Simulation summary

According to r2SCAN+rVV10, a-Hf<sub>26.2</sub>Ta<sub>4.9</sub>La<sub>1.6</sub>O<sub>67.2</sub> (remark: a learned potential made the glass) has a mass density (ρ) of 9.09 g/cm3. According to HISS, CuRu<sub>2</sub> (I4/mmm) has a calculated bandgap energy of 0.00 eV. At the DFT-HSE06 level, SrMn2F6 (C2/m) shows a calculated bandgap energy of 4.83 eV. According to DFT-r2SCAN, ZrSr<sub>4</sub>N<sub>4</sub> (P-1) has an effective mass of holes at an angle of 11° to [110] of 1.7 m₀, an effective mass of holes at an angle of 9° to [1−10] of 2.0 m₀ and a hole effective mass at 7 degrees from the crystallographic c direction of 3.7 m₀. According to DFT-r2SCAN, CrB-type scandium monosilicide has a calculated density of 3.36 g/cm3, a ΔE vs. competing phases of -79 meV per atom, a cohesive energy per atom of 5.21 eV/atom and a N(E<sub>F</sub>) of 0.49 per eV per atom. Experiment gives it a density of 3.36 g/cm³ (CrB type). According to r2SCAN+rVV10, α-VBiPb<sub>2</sub>O<sub>6</sub> has an energy above the ground-state hull of 0.0 meV per atom, a cohesive energy per atom of 4.92 eV/atom, a calculated density of 7.99 g/cm3 and a ΔH<sub>f</sub> (incl. SOC) of -1.739 eV/atom. At the DFT (LDA) level, GaAl<sub>3</sub>N<sub>4</sub> (P3m1) shows a ΔE<sub>f</sub> of -1.53 eV/atom. According to WC, TiSc<sub>2</sub>O (P6<sub>3</sub>/mmc) has an electronic density of states near the Fermi level (within about 0.2 eV) of 0.892 states/eV per atom. According to r2SCAN+rVV10, Ca6Te5 (C2/m) has an effective mass of holes at an angle of 6° to [101] of 1.1 m₀, a hole effective mass along b of 6.2 m₀ and an effective mass of holes at an angle of 6° to [10−1] of 7.2 m₀. According to r2SCAN+rVV10, BaO(100) on V<sub>2</sub>Se<sub>9</sub>(110) has an interfacial work of separation of 0.38 J/m², a shortest nearest-neighbour distance across the interface of 3.35 Å and an interface dipole potential step ΔV of -1.80 eV. According to G0W0+BSE, SnSiO<sub>3</sub> (R-3) has a binding energy of the lowest zero-momentum exciton of 0.465 eV, an energy of the first bright exciton of 4.386 eV and a refractive index at 589 nm including excitonic effects of 2.069. At the r2SCAN + SOC level, RaLiP (Pnma) shows a VB spin splitting of 0.00 meV, a spin-splitting coefficient α<sub>VB</sub> of 0.00 eV Å, a conduction band spin-splitting energy of 0.00 meV and a spin-splitting strength α in the conduction band of 0.00 eV Å. According to r2SCAN + SOC, PdBaAs<sub>2</sub> (Cmcm) (remark: The undoped crystal's own electrons and holes change the coefficient by 10 μV/K or more up to 10²¹ per cm³ at 300 K, up to 10²¹ at 600 K and up to 10²¹ at 900 K, and the second set's often at heavier doping and lower temperature too. Those values, of which some even have their sign reversed, hang on the overlap, and on giving electrons and holes the same relaxation time. r2SCAN can close a real gap) has an undoped thermopower S at 600 K with relaxation time inversely proportional to the DOS of -13 uV/K and an undoped thermopower S at 900 K with relaxation time inversely proportional to the DOS of -17 uV/K. According to r2SCAN+rVV10, CdMgBr<sub>4</sub> (R-3m) has a m<sub>e</sub>* of 0.37 m₀. At the DFT-PBEsol level, Y<sub>2</sub>Ba<sub>2</sub>O<sub>5</sub> (C2/m) shows a ΔE<sub>f</sub> of -3.17 eV/atom. According to r2SCAN+rVV10, YMgAlSe4 (Imma) has a m<sub>e</sub>*[010] of 0.23 m₀, an electron effective mass along c of 0.29 m₀ and a m<sub>e</sub>*[100] of 0.30 m₀. According to DFT-r2SCAN, Ru<sub>4</sub>NbTa<sub>5</sub> (C2/m) (remark: metallic, and in good metals electrons carry most of the heat) has a K/μ of 2.78, a longitudinal sound velocity v<sub>L</sub> of 5.06 km s⁻¹, a transverse sound velocity of 2.50 km s⁻¹, a v<sub>m</sub> of 2.80 km s⁻¹, a T<sub>Debye</sub> of 331 K and a minimum lattice thermal conductivity of 0.88 W/m-K. According to DFT-PBEsol, Sn<sub>3</sub>CSi<sub>2</sub> (Imm2) has an electronic density of states near the Fermi level (within about 0.2 eV) of 0.281 states/eV per atom. At the r2SCAN+rVV10 level, Ba2Mg3Bi4 (Cmce) shows an electronic DOS at the Fermi energy of 0.24 per eV per atom. According to DFT-r2SCAN, type-IV clathrate silicon (P6/mmm) (absolute temperature 600 K) has a κ<sub>L</sub> ∥ a (within one 100 nm grain) of 6.8 W/m-K, a lattice contribution to the thermal conductivity along b within one grain of size 100 nm of 6.8 W/m-K and a single-grain lattice thermal conductivity κ<sub>l</sub> (c axis, 100 nm grain) of 7.0 W/m-K. According to r2SCAN+rVV10, MgHgSeS (R3m) has a ΔE<sub>f</sub> of -0.88 eV/atom. According to optB88-vdW, In<sub>4</sub>PAs<sub>3</sub> (Amm2) has a ΔE<sub>f</sub> of -0.23 eV/atom. According to r2SCAN+rVV10, In<sub>3</sub>Se (Cmmm) has a 5s-projected local density of states at the Fermi level per eV per indium atom of 0.073, a 5p-projected local density of states at the Fermi level per eV per indium atom of 0.36 and a 4p-projected local density of states at the Fermi level per eV per selenium atom of 0.18. According to r2SCAN+rVV10 with HSE06 band edges, SiC(110) (F-43m) on top of MgO(100) has a valence-band edge of the film above that of the substrate of 2.19 eV and a conduction-band edge of the film above that of the substrate of -2.28 eV. In experiments on the interface of MgO with SiC (4H), the valence band offset is 3.65 eV (in size, 8 degree miscut substrate, photoemission) and the conduction band offset is 0.92 eV (in size, 8 degree miscut substrate, photoemission).